Computed values

## HgZn2S2Se in P3m1
DFT-PBEsol results
unit cell volume: 133.7 Å³
number of formula units Z: 1

## SrPdAl3 in I4mm
DFT (r2SCAN) results
unit cell volume (10 atoms): 208.9 Å³
volume per atom: 20.89 Å³

## WMoS3Se in P3m1
PBE+D3(BJ) results
unit cell volume (6 atoms): 107.5 Å³

## ScInAl2N4 in Imma
PET-MAD-S 1.6 (machine-learned potential) results
cell volume: 321.4 Å³
number of formula units Z: 4

## PtSnF6 in R-3
DFT (r2SCAN) results
unit cell volume (hexagonal axes): 344.2 Å³
number of atoms in the cell: 24

## BaAcTe4 in P4mm
r2SCAN+rVV10 results
volume of the conventional unit cell: 212.8 Å³
number of formula units Z: 1

## AgBi2Te4 in R-3m
r2SCAN+rVV10 results
unit cell volume (hexagonal axes, Z = 3): 655.4 Å³

## BiInTe3 in R3m
DFT (LDA) results
volume of the conventional unit cell (hexagonal axes, 15 atoms): 473.0 Å³
volume per atom: 31.53 Å³

## YBiGeO5 in Pbca
DFT (r2SCAN) results
unit cell volume (Z = 8): 904.3 Å³

## Li6AsPO8 in P23
DFT-PBEsol results
unit cell volume: 158.3 Å³
number of atoms in the cell: 16
volume per atom: 9.892 Å³

## Nb2Ni2Ir in P4/mbm
DFT (r2SCAN) results
unit cell volume: 140.6 Å³
number of atoms in the cell: 10

## Ca8LiPd3 in P422
MACE-MPA-0 (machine-learned potential) results
unit-cell volume (Z = 1): 354.5 Å³
volume per atom: 29.54 Å³

## BaCaMgAl in F-43m
DFT (r2SCAN) results
conventional cell volume (16 atoms): 528.5 Å³
volume per atom: 33.03 Å³

## IrPtAg2Cu6 in Pm
DFT (LDA) results
conventional cell volume (Z = 1): 128.2 Å³

## Mg3Ga2S6 in R3
hybrid DFT (HSE06) results
cell volume (hexagonal axes, Z = 3): 766.3 Å³
volume per atom: 23.22 Å³

## MgZrZn in P4/nmm
hybrid DFT (HSE06) results
conventional cell volume: 119.0 Å³
number of atoms in the cell: 6

## FeCoGa in I4mm
DFT (r2SCAN) results
remark: doubtful
unit-cell volume: 72.93 Å³
number of formula units Z: 2

## Y2Cu3Al9 in C2/c
DFT (r2SCAN) results
volume of the conventional unit cell (Z = 4): 934.6 Å³

## YGaH6 in R-3m
GAM results
unit cell volume (hexagonal axes, Z = 3): 219.7 Å³

## SrPdSb2 in Cmcm
r2SCAN+rVV10 results
volume of the conventional unit cell: 425.3 Å³
number of atoms in the cell: 16

## BaScBO3F2 in P-62c
DFT (r2SCAN) results
unit cell volume (Z = 2): 207.8 Å³

## Lu3GeV7WO24 in P1
hybrid DFT (HSE06) results
unit-cell volume: 414.7 Å³
number of atoms in the cell: 36

## Li3N4 in I4/mmm
DFT (r2SCAN) results
unit cell volume: 150.9 Å³
number of formula units Z: 2
volume per atom: 10.78 Å³

## SrBaZr2O6 in P4/mmm
DFT-PBEsol results
cell volume V: 144.2 Å³
number of atoms in the cell: 10
volume per atom: 14.42 Å³

## Ba8Ti3Nb4O24 in P-3m1
DFT (r2SCAN) results
conventional cell volume (39 atoms): 536.2 Å³

## Rb2ScAgCl6 in Fm-3m
DFT-PBEsol results
volume of the unit cell (Z = 4): 1073 Å³

## Na6LiCuS4 in C2/m
DFT-PBE results
unit-cell volume (Z = 2): 555.3 Å³

## La3P2S in P-3m1
MACE-MPA-0 (machine-learned potential) results
volume of the conventional unit cell (6 atoms): 162.0 Å³

## CaIn2SnO6 in R3
DFT (LDA) results
volume of the conventional unit cell (hexagonal axes): 385.1 Å³
number of formula units Z: 3

## MgLaNO in Pca2_1
DFT (r2SCAN) results
volume of the unit cell: 251.4 Å³
number of formula units Z: 4
volume per atom: 15.71 Å³

## Hf2TiS2Se4 in P-3m1
r2SCAN+rVV10 results
unit cell volume: 208.4 Å³
number of formula units Z: 1

## Ge3Sn2SeTe4 in Imm2
DFT (r2SCAN) results
cell volume (20 atoms): 581.0 Å³